Compound  Space group  Theory  Result
Mg5RhPt6  Immm  DFT-r2SCAN  energy above hull 40 meV/atom; cohesive energy 4.75 eV/atom; states at Fermi level 0.37 per eV per atom; unenhanced Sommerfeld coefficient 10.6 mJ/(mol K²); density 12.63 g/cm³; formation energy with spin-orbit coupling -0.717 eV/atom
Sr2Au3Al  Fmmm  DFT-r2SCAN  energy above hull 62 meV/atom; cohesive energy 3.62 eV/atom; states at Fermi level 0.56 per eV per atom; unenhanced Sommerfeld coefficient 7.98 mJ/(mol K²); density 8.54 g/cm³; formation energy with spin-orbit coupling -0.727 eV/atom
MgPt2Si2  C2/m  DFT-r2SCAN  energy above hull 43 meV/atom; cohesive energy 5.21 eV/atom; states at Fermi level 0.26 per eV per atom; unenhanced Sommerfeld coefficient 3.05 mJ/(mol K²); density 9.49 g/cm³; formation energy with spin-orbit coupling -0.708 eV/atom
Sc2Ta4In3C3  C2/c  DFT-r2SCAN  energy above hull 24 meV/atom; cohesive energy 6.45 eV/atom; states at Fermi level 0.39 per eV per atom; unenhanced Sommerfeld coefficient 11.2 mJ/(mol K²); density 10.15 g/cm³; formation energy with spin-orbit coupling -0.624 eV/atom
Sr4N2F5  Immm  DFT-r2SCAN  energy above hull 107 meV/atom; cohesive energy 4.93 eV/atom; states at Fermi level 0.15 per eV per atom; unenhanced Sommerfeld coefficient 3.8 mJ/(mol K²); density 4.12 g/cm³
Y2Pd8As  P4/mmm  DFT-r2SCAN  energy above hull 0.0 meV/atom; cohesive energy 4.79 eV/atom; states at Fermi level 0.21 per eV per atom; unenhanced Sommerfeld coefficient 5.3 mJ/(mol K²); density 9.82 g/cm³
PdPt2B  Imma  DFT-r2SCAN  energy above hull 45 meV/atom; cohesive energy 5.62 eV/atom; states at Fermi level 0.56 per eV per atom; unenhanced Sommerfeld coefficient 5.28 mJ/(mol K²); density 15.57 g/cm³; formation energy with spin-orbit coupling -0.183 eV/atom
Sr3NiGa2  Pnma  DFT-r2SCAN  energy above hull 68 meV/atom; cohesive energy 2.93 eV/atom; states at Fermi level 0.87 per eV per atom; unenhanced Sommerfeld coefficient 12.36 mJ/(mol K²); density 4.27 g/cm³
La2EuRhPt2Pb3  Amm2  DFT-r2SCAN  energy above hull 0.0 meV/atom; cohesive energy 4.83 eV/atom; states at Fermi level 0.66 per eV per atom; unenhanced Sommerfeld coefficient 13.95 mJ/(mol K²); density 11.66 g/cm³; formation energy with spin-orbit coupling -0.896 eV/atom
FeRu4Ir4  I4/mmm  DFT-r2SCAN  energy above hull 83 meV/atom; cohesive energy 6.49 eV/atom; states at Fermi level 0.97 per eV per atom; unenhanced Sommerfeld coefficient 20.61 mJ/(mol K²); density 16.54 g/cm³; formation energy with spin-orbit coupling -0.014 eV/atom
La5ScIn6  Immm  DFT-r2SCAN  energy above hull 36 meV/atom; cohesive energy 3.78 eV/atom; states at Fermi level 0.49 per eV per atom; unenhanced Sommerfeld coefficient 13.8 mJ/(mol K²); density 6.73 g/cm³
Ti2Ir5ZnB2  P4/mbm  DFT-r2SCAN  energy above hull 30 meV/atom; cohesive energy 6.60 eV/atom; states at Fermi level 0.20 per eV per atom; unenhanced Sommerfeld coefficient 4.8 mJ/(mol K²); density 14.9 g/cm³; formation energy with spin-orbit coupling -0.697 eV/atom
CrRhPd6  P4/mmm  DFT-r2SCAN  energy above hull 53 meV/atom; cohesive energy 4.22 eV/atom; states at Fermi level 1.07 per eV per atom; unenhanced Sommerfeld coefficient 20.16 mJ/(mol K²); density 11.16 g/cm³
La5Al4Br4  I4/mcm  r²SCAN+rVV10  energy above hull 0.0 meV/atom; cohesive energy 4.51 eV/atom; states at Fermi level 0.48 per eV per atom; unenhanced Sommerfeld coefficient 14.7 mJ/(mol K²); density 5.39 g/cm³
LaNiCuAl5  Imm2  DFT-r2SCAN  energy above hull 0.0 meV/atom; cohesive energy 4.34 eV/atom; states at Fermi level 0.30 per eV per atom; unenhanced Sommerfeld coefficient 5.60 mJ/(mol K²); density 4.77 g/cm³
Mn3FeRh4  Pmmm  DFT-r2SCAN  energy above hull 1 meV/atom; cohesive energy 4.91 eV/atom; states at Fermi level 0.40 per eV per atom; unenhanced Sommerfeld coefficient 7.52 mJ/(mol K²); density 9.45 g/cm³
CoRh2Ir2  Immm  DFT-r2SCAN  energy above hull 43 meV/atom; cohesive energy 5.96 eV/atom; states at Fermi level 1.10 per eV per atom; unenhanced Sommerfeld coefficient 13.00 mJ/(mol K²); density 16.07 g/cm³; formation energy with spin-orbit coupling 0.004 eV/atom
Gd8Sn3O8  C2/m  DFT-r2SCAN  energy above hull 0.0 meV/atom; cohesive energy 6.25 eV/atom; states at Fermi level 0.06 per eV per atom; unenhanced Sommerfeld coefficient 2.5 mJ/(mol K²); density 7.72 g/cm³; formation energy with spin-orbit coupling -2.847 eV/atom
La8Sc2In  C2/m  DFT-r2SCAN  energy above hull 55 meV/atom; cohesive energy 3.90 eV/atom; states at Fermi level 1.05 per eV per atom; unenhanced Sommerfeld coefficient 27.3 mJ/(mol K²); density 5.93 g/cm³
Ag2BiF6  Pmn2_1  DFT-r2SCAN  energy above hull 31 meV/atom; cohesive energy 3.32 eV/atom; states at Fermi level 0.24 per eV per atom; unenhanced Sommerfeld coefficient 5.04 mJ/(mol K²); density 6.55 g/cm³; formation energy with spin-orbit coupling -1.773 eV/atom
La2CoIr3Si4  P-4m2  DFT-r2SCAN  energy above hull 49 meV/atom; cohesive energy 6.22 eV/atom; states at Fermi level 0.60 per eV per atom; unenhanced Sommerfeld coefficient 14.2 mJ/(mol K²); density 9.81 g/cm³; formation energy with spin-orbit coupling -0.956 eV/atom
Ca2Ni2Ga  C2/c  DFT-r2SCAN  energy above hull 0.0 meV/atom; cohesive energy 3.60 eV/atom; states at Fermi level 0.39 per eV per atom; unenhanced Sommerfeld coefficient 4.65 mJ/(mol K²); density 4.66 g/cm³
Ti3NbFe4  P4/mmm  DFT-r2SCAN  energy above hull 58 meV/atom; cohesive energy 5.03 eV/atom; states at Fermi level 0.68 per eV per atom; unenhanced Sommerfeld coefficient 12.80 mJ/(mol K²); density 6.90 g/cm³
Rh3PtGa4  I4/mmm  DFT-r2SCAN  energy above hull 75 meV/atom; cohesive energy 4.82 eV/atom; states at Fermi level 0.55 per eV per atom; unenhanced Sommerfeld coefficient 10.40 mJ/(mol K²); density 11.71 g/cm³; formation energy with spin-orbit coupling -0.637 eV/atom
Pd15Zn4Bi  P4/mmm  DFT-r2SCAN  energy above hull 46 meV/atom; cohesive energy 3.79 eV/atom; states at Fermi level 0.85 per eV per atom; unenhanced Sommerfeld coefficient 40.0 mJ/(mol K²); density 11.39 g/cm³; formation energy with spin-orbit coupling -0.290 eV/atom
Hf2NiSi2  P4/mbm  DFT-r2SCAN  energy above hull 115 meV/atom; cohesive energy 6.13 eV/atom; states at Fermi level 0.36 per eV per atom; unenhanced Sommerfeld coefficient 4.25 mJ/(mol K²); density 10.1 g/cm³; formation energy with spin-orbit coupling -0.785 eV/atom
CoRu4Ir  Amm2  DFT-r2SCAN  energy above hull 87 meV/atom; cohesive energy 6.12 eV/atom; states at Fermi level 0.85 per eV per atom; unenhanced Sommerfeld coefficient 11.94 mJ/(mol K²); density 13.71 g/cm³; formation energy with spin-orbit coupling 0.045 eV/atom
Na4Mn3TaS8  R-3m  DFT-r2SCAN  energy above hull 29 meV/atom; cohesive energy 4.06 eV/atom; states at Fermi level 0.33 per eV per atom; unenhanced Sommerfeld coefficient 12.5 mJ/(mol K²); density 3.76 g/cm³; formation energy with spin-orbit coupling -1.214 eV/atom
La2AgTe4  P2_1/m  r²SCAN+rVV10  energy above hull 69 meV/atom; cohesive energy 4.43 eV/atom; states at Fermi level 0.11 per eV per atom; unenhanced Sommerfeld coefficient 1.75 mJ/(mol K²); density 6.79 g/cm³; formation energy with spin-orbit coupling -1.332 eV/atom
SrMgPd2Ga2  P-3m1  DFT-r2SCAN  energy above hull 6 meV/atom; cohesive energy 3.60 eV/atom; states at Fermi level 0.47 per eV per atom; unenhanced Sommerfeld coefficient 6.60 mJ/(mol K²); density 6.28 g/cm³
Y2Pd2Pt4Si  I4/mmm  DFT-r2SCAN  energy above hull 72 meV/atom; cohesive energy 5.90 eV/atom; states at Fermi level 0.41 per eV per atom; unenhanced Sommerfeld coefficient 8.64 mJ/(mol K²); density 12.49 g/cm³; formation energy with spin-orbit coupling -0.995 eV/atom
Y4C2Se  R-3m  r²SCAN+rVV10  energy above hull 26 meV/atom; cohesive energy 6.05 eV/atom; states at Fermi level 0.38 per eV per atom; unenhanced Sommerfeld coefficient 6.30 mJ/(mol K²); density 5.03 g/cm³